Ba4Mg2PtAuSn4 (Imm2) | HSE12s | calculated band gap Eg 0.0 eV
Bi3CuO6 (Cmc21) | DFT-HSE06 | calculated band gap Eg 0.0 eV
potassium polonide (Fm-3m) | DFT-HSE06 | calculated band gap Eg 2.4 eV
Ga4Al4Te3SeS4 (P3m1), -1.5% uniaxial strain along [11-20] | PBEsol0 | calculated band gap Eg 2.2 eV
MgHg5SeTe5 (P3m1), -1.5% uniaxial strain along [1-100] | DFT-r2SCAN | calculated band gap Eg 0.0 eV
In6WO12 (R-3) | GW (G0W0@HSE06) | calculated band gap Eg 3.8 eV
LaPt2Ge (Pnma) | HISS | calculated band gap Eg 0.0 eV
BaSrAuP (F-43m) | DD-r2SCANH | calculated band gap Eg 1.0 eV
chalcopyrite magnesium germanium phosphide | DFT-HSE06 | calculated band gap Eg 2.1 eV; vs experiment: MgGeP2 (sphalerite, F-43m): band gap = 2.0 eV
ZrTi3N2 (Imma) | DFT-PBEsol | calculated band gap Eg 0.0 eV
AgTaMo2S6 (Cmc2_1) | DFT-HSE06 | calculated band gap Eg 1.3 eV
BaMg5Pt2 (Immm), (010) surface, 12.2 Å film | DFT-PBEsol | calculated band gap Eg 0.0 eV